Calculated properties

Within DFT-HSE06, the (001) surface of HfVO4 (space group P21/c) (14.6 Å film) is found to have a surface EA of 4.2 eV.
A (0 0 1)-oriented surface of K2Na3SiP3 (space group Pnma) (outermost layer Na, subsurface P, from the bulk band edges) was studied in r2SCAN+rVV10, where its surface EA equals 2.2 eV.